DFT results

| Compound | Symmetry | Method | Bi-site bond length averaged over the 6 nearest neighbours [angstrom] |
|---|---|---|---|
| BiTaS4 | P2/m, No. 10 | r2SCAN+D3(BJ) | 2.749 |